First-principles data

1. triclinic C13H12FNO4 in P-1: r2SCAN+rVV10 energy above hull 234 meV/atom, cohesive energy 5.05 eV/atom, density 1.54 g/cm³
2. monoclinic FrFeSe2 in C2/c: r2SCAN+rVV10 energy above hull 0.0 meV/atom, density 5.48 g/cm³, formation energy with spin-orbit coupling -0.943 eV/atom
3. monoclinic Cs2Pu3S6 in C2/m: r2SCAN+rVV10 field gradient Vzz (Cs) -12.5 ×10²¹ V/m², field gradient's asymmetry (Cs) 0.02, quadrupole coupling size (Cs) 1.04 MHz, highest NQR line (Cs) 0.223 MHz
4. K3NaU3S8 in R-3m: r2SCAN+rVV10 shifted to the HSE06 gap refractive index at 589 nm (across c) 2.81, refractive index at 589 nm (along c) 2.05
5. monoclinic lithium trihydrogen selenite in Pc: r2SCAN shifted to the HSE06 gap refractive index at 589 nm (along b) 1.77, refractive index at 589 nm (nearly perpendicular to the ab plane) 1.79, refractive index at 589 nm (at 6° from a) 1.83
6. monoclinic CsKAg4Te2Se in C2/m, temperature: 300, doping: 20: r²SCAN complexity factor with 10²⁰ electrons per cm³ at 300 K 0.8, ratio of the best axis's peak power factor with electrons at 300 K to the worst axis's at that doping 5.1, complexity factor with 10²⁰ holes per cm³ at 300 K 2.0, ratio of the best axis's peak power factor with holes at 300 K to the worst axis's at that doping 42.1
7. trigonal WMo2Te2S4 in P3m1: r2SCAN+rVV10 density 6.69 g/cm³
8. cubic Ca6SnSiNF in F-43m: LDA (remark: doubtful: the cell and its end members may not have kept one structure) energy of mixing from Ca6Sn2NF and Ca6Si2NF in the Fm-3m structure 5.098 meV/atom
9. tetragonal YCo4Sb2 in P4_2/mnm: r²SCAN states at Fermi level with spin-orbit coupling 0.46 per eV per atom
10. cubic Ir3In3Ge4 in Im-3m: r²SCAN volume 18.4 Å³ per atom
11. tetragonal Fe2CrCSn in P4/mmm, +1% biaxial strain in the (001) plane: GGA-PBEsol strain normal to the (001) plane -0.430 %
12. rhombohedral CdZnSeTe in R3m, +1.6% biaxial strain in the (10-10) plane: LDA calculated smallest direct gap 0.540 eV
13. tetragonal dysprosium oxide telluride in I4/mmm, positive charge carriers (holes): HSE Seebeck coefficient at 300 K (doping 1e+18 per cm³) 612 μV/K, Seebeck coefficient at 300 K (doping 1e+19 per cm³) 414 μV/K, Seebeck coefficient at 300 K (doping 1e+20 per cm³) 219 μV/K, Seebeck coefficient at 300 K (doping 1e+21 per cm³) 53 μV/K
14. monoclinic Ca6LaZn2 in C2/m: r²SCAN (remark: metallic, and in good metals electrons carry most of the heat) bulk over shear modulus 1.82, longitudinal sound speed 3.82 km/s, transverse sound speed 2.15 km/s, mean sound speed 2.40 km/s, Debye temperature 219 K, minimum lattice thermal conductivity 0.43 W/(m K)
15. hexagonal CaAuP in P6_3/mmc, positive charge carriers (holes): r2SCAN + SOC (remark: The undoped crystal's own electrons and holes change the coefficient by 10 μV/K or more up to 10²⁰ per cm³ at 300 K, up to 10²⁰ at 600 K and up to 10²⁰ at 900 K, and the second set's often at heavier doping and lower temperature too. Those values, of which some even have their sign reversed, hang on the overlap, and on giving electrons and holes the same relaxation time. r2SCAN can close a real gap) highest power factor over relaxation time (300 K) 3.1 ×10¹⁰ W/(m K² s), highest power factor over relaxation time (600 K) 10 ×10¹⁰ W/(m K² s), highest power factor over relaxation time (900 K) 21 ×10¹⁰ W/(m K² s)
16. CrB-type ThPt: r²SCAN plasma energy 5.1 eV, root mean square Fermi speed 0.63 ×10⁶ m/s, states of both spins at Fermi level 0.63 per eV per atom, electron phonon coupling lambda 0.35, transport electron phonon coupling 0.33, phonon energy below which half of the transport coupling lies 8.7 meV
17. polar orthorhombic hafnium(IV) oxide, Ta_i diffusion, q=+5: r²SCAN migration barrier (along [0 0 1]) 2.53 eV, upper bound on the migration barrier (within the (0 1 0) plane) 2.99 eV, upper bound on the migration barrier (in all three dimensions) 3.71 eV
18. hexagonal BaZn3ScGaO7 in P6_3mc, positive charge carriers (holes): r2SCAN + SOC Seebeck coefficient at 900 K (doping 1e+18 per cm³) 841 μV/K, Seebeck coefficient at 900 K (doping 1e+19 per cm³) 643 μV/K, Seebeck coefficient at 900 K (doping 1e+20 per cm³) 444 μV/K, Seebeck coefficient at 900 K (doping 1e+21 per cm³) 245 μV/K
19. monoclinic TlCeP2S6 in P2_1/c: HSE calculated least direct gap 3.57 eV
20. Ti2Rh2AsP in P-4m2: r2SCAN+D3(BJ) volume 15.9 Å³ per atom
21. Pb2InTaO6 in C2/m: r²SCAN energy above hull 38 meV/atom, cohesive energy 5.37 eV/atom, density 9.79 g/cm³, formation energy with spin-orbit coupling -2.001 eV/atom
22. vertical ZrSSe/HfSe2 heterostructure of monolayers: HSE06 with r2SCAN's spin-orbit shift calculated lower sheet's gap 1.13 eV, calculated upper sheet's gap 1.38 eV
23. orthorhombic SrYAgSe3 in Cmcm: r2SCAN and r2SCAN+rVV10 static dielectric constant 16.1
24. tetragonal Y2CoRh in P4/mmm: r²SCAN resistivity times mean free path along worst axis 28.7 ×10⁻¹⁶ Ω m², spin polarisation of current 20 %